Compound	Space group	Theory	Remark	Result
MoZrS4	#65	r²SCAN	-	cell volume V (Z = 2) 251.9 Å³; volume per atom 20.99 Å³
AuB	#164	r²SCAN	-	cell volume V 51.97 Å³; number of formula units Z 2
SnSiO4	#65	DFT-LDA	-	unit cell volume (12 atoms) 116.2 Å³
SrMg2O3	Immm	GGA-PBEsol	-	unit cell volume 145.8 Å³; number of atoms in the cell 12
K2TiSe3	Cmc21	GGA-PBE	-	volume of the conventional unit cell (Z = 4) 747.6 Å³; volume per atom 31.15 Å³
iron diantimonide	#140	GGA-PBEsol	-	volume of the unit cell 229.6 Å³; number of atoms in the cell 12
TiMnO4	#31	GGA-PBEsol	not the ground state	unit-cell volume (Z = 2) 126.5 Å³
V10NbW	#10	GGA-PBEsol	-	unit-cell volume (12 atoms) 162.9 Å³; volume per atom 13.58 Å³
Ir3Si2	#12	GGA-PBEsol	-	volume of the unit cell 140.1 Å³; number of formula units Z 2
VIrGa	#189	r²SCAN	-	unit cell volume (9 atoms) 126.6 Å³
MgScIrGe	#216	GGA-PBEsol	-	unit cell volume 251.3 Å³; number of formula units Z 4
MgAl2Te4	I-4	r2SCAN+rVV10	-	cell volume (Z = 2) 451.1 Å³; volume per atom 32.22 Å³
Ti6PdSb	Pm-3	r²SCAN	-	unit cell volume (8 atoms) 134.2 Å³
Cr2W	Fmmm	WC	-	unit cell volume (12 atoms) 154.3 Å³
PtCd3	#123	DFT-LDA	-	cell volume (Z = 1) 71.52 Å³
YSc5SiSe3S2	#8	PET-OMat-S (machine-learned potential)	-	unit cell volume (Z = 2) 488.6 Å³
LaScH2I4	C2/m	r2SCAN+D3(BJ)	-	unit cell volume (32 atoms) 862.2 Å³
calcium manganite	#63	r2SCAN+U	-	unit cell volume (Z = 8) 412.4 Å³
HfMoSi2C4	P3m1	SOGGA11	-	conventional cell volume 98.75 Å³; number of formula units Z 1
ZnCoFe4O8	#160	r2SCAN+U	-	cell volume V (hexagonal axes, 42 atoms) 448.6 Å³; volume per atom 10.68 Å³
SnSi3	#115	GFN1-xTB (tight binding)	-	volume of the unit cell (4 atoms) 96.40 Å³; volume per atom 24.10 Å³
Ta2WTiC4	#65	MACE-MPA-0 (machine-learned potential)	-	volume of the unit cell (Z = 2) 171.5 Å³; volume per atom 10.72 Å³
Ba2CrNbO6	P63/mmc	r²SCAN	-	conventional cell volume 537.6 Å³; number of atoms in the cell 40
Y2CBr2	#166	rVV10	-	unit cell volume (hexagonal axes, Z = 3) 359.3 Å³